| crystal | space group | theory | result |
|---|---|---|---|
| GaAlP2 | R3m | r²SCAN | Al rms vibrational amplitude per axis at 0 K 5.1 pm; Al rms vibrational amplitude per axis at room temperature 8.4 pm; P rms vibrational amplitude per axis at 0 K 4.7 pm; P rms vibrational amplitude per axis at room temperature 8.0 pm; Ga rms vibrational amplitude per axis at 0 K 4.2 pm; Ga rms vibrational amplitude per axis at room temperature 8.4 pm |
| Pd3P2S8 | P-3m1 | r²SCAN | P rms vibrational amplitude per axis at 0 K 4.9 pm; P rms vibrational amplitude per axis at room temperature 11.7 pm; S rms vibrational amplitude per axis at 0 K 5.6 pm; S rms vibrational amplitude per axis at room temperature 13.1 pm; Pd rms vibrational amplitude per axis at 0 K 4.1 pm; Pd rms vibrational amplitude per axis at room temperature 11.3 pm |
| cadmium diphosphide (CdP2) | Pna21 | r²SCAN | P rms vibrational amplitude per axis at 0 K 4.9 pm; P rms vibrational amplitude per axis at room temperature 9.2 pm; Cd rms vibrational amplitude per axis at 0 K 4.3 pm; Cd rms vibrational amplitude per axis at room temperature 10.9 pm |